DFT results

BaZrO$_{3}$ (space group R$\bar{3}$c, no. 167) | SG4 | unit-cell volume (hexagonal axes, 30 atoms): 437.6 Å³ | volume per atom: 14.59 Å³
chalcopyrite CuInSe$_{2}$ (space group I$\bar{4}$2d, no. 122) | PET-OMAD-S (machine-learned potential) | unit-cell volume: 385.5 Å³ | number of atoms in the cell: 16 | volume per atom: 24.09 Å³
AcBi$_{2}$ (space group C2/m, no. 12) | r²SCAN+rVV10 | unit-cell volume: 427.6 Å³ | number of atoms in the cell: 12 | volume per atom: 35.63 Å³
ZnSnN$_{2}$ (space group R3m, no. 160) | DFT (PBEsol) | unit-cell volume (hexagonal axes): 162.4 Å³ | number of atoms in the cell: 12